CsTiVBr$_{6}$ (C2); r2SCAN+U+rVV10; nearest-neighbour Ti–Br distance 2.59 Å; nearest-neighbour V–Br distance 2.63 Å; nearest-neighbour Cs–Br distance 3.55 Å
antifluorite sodium sulfide (Fm$\bar{3}$m), P-for-S substitution, growth conditions most conducive to defect formation; r2SCAN with HSE06 band edges; E$_{f}$(q = +2, E$_{F}$ = E$_{VBM}$) 0.00 eV; E$_{f}$(q = +1, E$_{F}$ = E$_{VBM}$) 0.24 eV; E$_{f}$(q = 0, E$_{F}$ = E$_{VBM}$) 1.05 eV; E$_{f}$(q = -1, E$_{F}$ = E$_{VBM}$) 3.26 eV